DFT results

| Compound | Space group | Functional | Result |
|---|---|---|---|
| hexagonal Zr3RhPd2Al3 intermetallic | P-62m, no. 189 | r2SCAN meta-GGA | volume of the conventional unit cell (Z = 1) 158.0 Å³ |
| monoclinic CaTaPd4P4 (calcium tantalum palladium phosphide) | C2/m, no. 12 | DFT (PBE) | unit cell volume (Z = 2) 335.8 Å³ |
| hexagonal InTe (indium telluride) | P63/mmc, no. 194 | PBE+D3(BJ) | unit-cell volume 280.2 Å³; number of atoms in the cell 8 |
| trigonal CsRbCl2 (cesium rubidium chloride) | P-3m1, no. 164 | DFT (PBEsol) | cell volume V 151.4 Å³; number of formula units Z 1 |
| tetragonal Y2SbTe | P4/mmm, no. 123 | PET-OMAD-S (machine-learned potential) | cell volume (Z = 1) 112.6 Å³ |
| orthorhombic GaAl3Sb4 (gallium aluminum antimonide) | Pmm2, no. 25 | DFT (PBEsol) | cell volume (8 atoms) 222.8 Å³ |
| Y2IrPtSi4 | Amm2 | r2SCAN meta-GGA | unit-cell volume 287.8 Å³; number of formula units Z 2 |
| rhombohedral Sn2SSe | R-3m, no. 166 | DFT (PBE) | unit cell volume (hexagonal axes) 316.8 Å³; number of formula units Z 3 |
| orthorhombic KLi4Ba3H11 (potassium lithium barium hydride) | P212121, no. 19 | r2SCAN meta-GGA | volume of the conventional unit cell (76 atoms) 1036 Å³; volume per atom 13.63 Å³ |
| monoclinic Li3GdBr6 (lithium gadolinium bromide) | C2/c, no. 15 | PBE+U | unit cell volume (40 atoms) 1111 Å³ |
| trigonal MgHgZn2Se4 (magnesium mercury zinc selenide) | P3m1, no. 156 | BEEF-vdW | volume of the unit cell (8 atoms) 213.8 Å³; volume per atom 26.72 Å³ |
| CsRh3PtGe3 | Cmmm | r2SCAN meta-GGA | cell volume (Z = 4) 684.5 Å³ |